Simulation summary

ordered Ba0.5Sr0.5TiO3 [#225] by HSE (remark: doubtful: the cell and its end members may not have kept one structure) => energy of mixing from SrTiO3 and BaTiO3 in the R-3c structure 6.905 meV/atom
ordered Ti0.5Zr0.5 [#139] by DFT-LDA => density of states within about 0.2 eV of the Fermi level 1.569 states/eV per atom
Pt3FeO8 [#186] by r²SCAN => magnetisation 0.33 T, spin polarisation at Fermi level 100 %
Mg2Ag3SbO6 [#151] by r²SCAN => vibrational free energy (50 K) 62 meV/atom, vibrational free energy (100 K) 60 meV/atom, vibrational free energy (200 K) 49 meV/atom, vibrational free energy (298 K) 30 meV/atom, vibrational free energy (600 K) -64 meV/atom, vibrational free energy (1000 K) -245 meV/atom
ordered W0.5Mo0.5STe, selenium at the sulfur position (next to 1 Mo and 2 W) in a sheet, 1 out of 12 by GGA-PBEsol (remark: doubtful) => ionization energy 4.49 eV
Al5CuAgRh [#156] by MACE-MPA-0 (machine-learned potential) => lowest optical phonon at the zone centre (negative if imaginary) 56.97 cm⁻¹
AgPt2Ni (10-11) surface [#166], top layer half a plane of Ag, then Pt by r²SCAN => work function 4.90 eV
C10H6BrN3S [P-1] by r²SCAN+rVV10 => shear modulus 4.5 GPa, Young's modulus 12.0 GPa, Poisson ratio 0.32, density 1.90 g/cm³, hydrostatic bulk modulus 10.8 GPa, universal anisotropy index 8.9
SrBi2O4(100)/PdSe2(001) heterostructure by r²SCAN+rVV10 with HSE06 band edges => valence offset (film less substrate) -0.641 eV
Zn2Li3F7 [#36] by r²SCAN, harmonic => lowest optical phonon at Γ (negative if imaginary) by r2SCAN -41 cm⁻¹, highest phonon at Γ without the LO shift by r2SCAN 551 cm⁻¹, lowest phonon among the waves that double the cell (negative if imaginary) by r2SCAN 36 cm⁻¹, most imaginary phonon (negative, or 0 if there is none) by r2SCAN -41 cm⁻¹, top of the phonon spectrum by r2SCAN 586 cm⁻¹
InY4N3 [#194] by r²SCAN (remark: metallic, and in good metals electrons carry most of the heat) => electronic thermal conductivity by Wiedemann Franz at 300 K 25 W/(m K), bulk over shear modulus 1.48, longitudinal sound speed 6.13 km/s, transverse sound speed 3.65 km/s, mean sound speed 4.04 km/s, Debye temperature 460 K, minimum lattice thermal conductivity 1.1 W/(m K)
MnV2O4 [P1] by r²SCAN+U => energy above hull 33 meV/atom, density 4.71 g/cm³; vs experiment: MnV2O4 (cubic spinel, Fd-3m): density = 4.76 g/cm³ (pycnometry)
ordered In3.75Ga0.25Sn [#123] by r²SCAN => interband ε2 (3 eV) 5.5, interband ε2 (5 eV) 1.1
NdOBr(001)/Lu2O3(110) heterostructure by r²SCAN+rVV10 with HSE06 band edges (remark: 4f levels left out) => valence offset (film less substrate) -1.75 eV, conduction offset (film less substrate) -1.98 eV
Li5H4F [#12] by r²SCAN => density 1.190 g/cm³, mean distance to the nearest neighbour 1.994 Å, lattice constant a 9.413 Å, lattice constant b 2.831 Å, lattice constant c 6.951 Å, β of the conventional cell 119.6 °
Fm-3m CaSe(100) on I4/mcm SrS2(112), fit 2 by r²SCAN+rVV10 => work of separation 0.528 J/m², shortest distance across 2.95 Å, interface dipole -0.0192 eV
Co3GeSi [#63], AFM, alternating (100) planes by GGA-PBEsol => density 7.943 g/cm³, mean distance to the nearest neighbour 2.289 Å
NiLa2 [#63] by r²SCAN => field gradient Vzz (Ni) 5.44 ×10²¹ V/m², field gradient's asymmetry (Ni) 0.96, quadrupole coupling size (Ni) 21.3 MHz, highest NQR line (Ni) 12.2 MHz
VFe2Se4 [#12] by r²SCAN+rVV10 => nearest neighbours (Fe–Se) 2.45 Å, nearest neighbours (V–Se) 2.57 Å
Sr4SeTe3 [Cmmm] by CAM-B3LYP => bulk modulus 37 GPa
AlTiY2N [#123] by r²SCAN => electrons per atom (filled shells, Y 4d) 2.0, band centre from the Fermi level (filled shells, Y 4d) -2.18 eV, electrons per atom (filled shells, Ti 3d) 2.6, band centre from the Fermi level (filled shells, Ti 3d) -1.70 eV, electrons per atom (filled shells, Al 3p) 2.5, band centre from the Fermi level (filled shells, Al 3p) -1.70 eV
SnHfPb2O6 (01-15) surface [#146] by r²SCAN => surface energy 1.18 J/m2
K3Rb2CsCl6 [#12] by r²SCAN+rVV10 => electrons per atom (filled shells, Cs 5p) 6.0, band centre from the valence band top (filled shells, Cs 5p) -5.77 eV, electrons per atom (filled shells, Rb 4p) 6.0, band centre from the valence band top (filled shells, Rb 4p) -8.29 eV, electrons per atom (filled shells, K 3p) 6.0, band centre from the valence band top (filled shells, K 3p) -10.84 eV
CoTi3Te [#11] by r²SCAN => states at the Fermi level per eV per atom of its element (Ti 3d) 0.79, states at the Fermi level per eV per atom of its element (Co 3d) 0.32, states at the Fermi level per eV per atom of its element (Te 5s) 0.009, states at the Fermi level per eV per atom of its element (Te 5p) 0.068